Simulation summary

| crystal | space group | method | unit cell volume (24 atoms) [Å³] |
|---|---|---|---|
| Rb3Gd2ScO6 | C2/m | r²SCAN+rVV10 | 394.3 |